First-principles data

Formula, Space group, Functional, Resistivity times mean free path along worst axis [×10⁻¹⁶ Ω m²]
Pd5NiMn4, #12, r2SCAN, 33.5
Ga2AuCuLa, #44, r2SCAN, 15.9